{"compound": "Zr₂GeN", "space_group": "P6₃/mmc", "system": "rich: N", "method": "r2SCAN", "surface energy of the easiest face's energetically favored termination at the upper limit of the N chemical potential [J/m²]": 1.40}